First-principles data

According to PBEsol+DMFT, WPtRhCo [#28] (periodic 2/2 multilayer) has a calculated VBM–CBM gap of 0.00 eV.

According to r2SCAN, MnSbSe [P21/c] has a cell volume per atom of 23.9 Å³/atom.

At the r2SCAN level, ordered Fe3Ga0.5Al0.5 [#65] shows a Bader volume averaged over Fe sites of 12.7 Å^3, a Bader volume averaged over Ga sites of 13.0 Å^3 and a Bader volume averaged over Al sites of 7.5 Å^3.

At the r2SCAN level, Rb3TiOF5 [I4mm] shows a m_e* of 20.00 m0.